DFT results

We ran r2SCAN on LaLiPH in P4/nmm and found that its quadrupole coupling size (La) is 58.0 MHz, its highest NQR line (La) is 12.4 MHz, its field gradient Vzz (P) is 2.33 ×10²¹ V/m², its field gradient's asymmetry (P) is 0.00 and its field gradient Vzz (H) is 0.00 ×10²¹ V/m².
We ran r2SCAN on LiCrHfS4 in Imma and found that its volume is 19.6 Å³ per atom.
We ran r2SCAN on YPd4Au5 in C2/m and found that its mean interband ε2 from 800 to 2500 nm is 38.
When rubidium calcium manganese bromide (Rb3CaMn2Br9) in P-3m1 is calculated with r²SCAN+U+rVV10, the formation energy is -1.77 eV per atom.
We ran r2SCAN on the Sc-Pd-Ag compound Sc6Pd5Ag in Immm and found that its plasma frequency is 5.78 eV, its rms Fermi velocity is 6.03 ×10⁵ m/s, its resistivity times mean free path is 9.26 ×10⁻¹⁶ Ω m², its lowest plasma frequency is 5.51 eV, its highest plasma frequency is 6.02 eV and its resistivity times mean free path along best axis is 8.65 ×10⁻¹⁶ Ω m².
When interstitial Cu in CuSbS3 in R-3 (in the growth that favours it most) is calculated with r²SCAN+rVV10 with HSE06 band edges (remark: further charges may be stable), the formation energy with Fermi level at valence band top (charge +1) is -0.39 eV and the formation energy with Fermi level at valence band top (charge -1) is 1.25 eV.
We ran r2SCAN on YTi2Fe9 in R-3m and found that its volume is 13.9 Å³ per atom.
We ran r²SCAN+rVV10 on CuPd(110) in contact with Mo2C(111) (ζ-Fe2N type) and found that its work of separation is 3.35 J/m², its work of adhesion (at most twice the metal's surface energy) is 3.35 J/m², its contact angle is 44.2 degrees and its spacing is 1.58 Å.